Simulation summary

r²SCAN run on Au2Ag3 (space group P2/m) finished: energy relative to the R-3m structure = -10.21 meV/atom
HSE06 run on K3InP2 (space group Ibam) finished: electronic permittivity = 5.56, refractive index = 2.36, birefringence = 0.282, reflectance below the gap = 0.163, electronic polarisability = 26.6 Å³ per formula unit
HSE06 run on C12H12AgN3O3S (space group P-1) finished: calculated least direct gap = 4.15 eV, calculated band gap with spin-orbit coupling = 4.13 eV
r²SCAN+rVV10 run on Rb3SrCu2Cl9 (space group P-3m1) finished: magnetic moment = 0.00 μB/atom
PBEsol run on MgNi2H4 (space group Cmcm) finished: shear modulus = 28 GPa, Young's modulus = 79 GPa
r²SCAN+rVV10 run on Cd5GeBr12 (space group C2/m) finished: hole mass (at 24° from [10−1]) = 2.6 m_e, hole mass (along b) = 3.4 m_e, hole mass (at 9° from [101]) = 5.8 m_e
r²SCAN+U run on RbAlCrF6 (space group Imma) finished: mean Bader charge (Rb) = 0.94 e, mean Bader charge (Al) = 2.64 e, mean Bader charge (Cr) = 1.62 e, mean Bader charge (F) = -0.87 e
BEEF-vdW run on Ca2In (space group Cmc2_1) finished: calculated band gap = 0.00 eV
r²SCAN run on WIrPt (space group Imm2) finished: plasma frequency = 6.37 eV, rms Fermi velocity = 6.71 ×10⁵ m/s, resistivity times mean free path = 8.60 ×10⁻¹⁶ Ω m², lowest plasma frequency = 3.84 eV, highest plasma frequency = 8.62 eV, resistivity times mean free path along best axis = 4.64 ×10⁻¹⁶ Ω m²
r²SCAN+rVV10 run on FrEuI3 (space group Cmcm) finished: nearest neighbours (Eu–I) = 3.21 Å, nearest neighbours (Fr–I) = 3.93 Å
r²SCAN+rVV10 run on InGaB2N4 (space group I-42m) finished: calculated widest gap near the Fermi level = 2.360 eV, calculated gap between filled and empty levels = 2.360 eV
r²SCAN+U+rVV10 run on KMgCo2Cl8 (space group P-1) finished: field gradient Vzz (K) = -0.42 ×10²¹ V/m², field gradient's asymmetry (K) = 0.89, quadrupole coupling size (K) = 0.616 MHz, highest NQR line (K) = 0.346 MHz, field gradient Vzz (Mg) = 0.31 ×10²¹ V/m², field gradient's asymmetry (Mg) = 0.68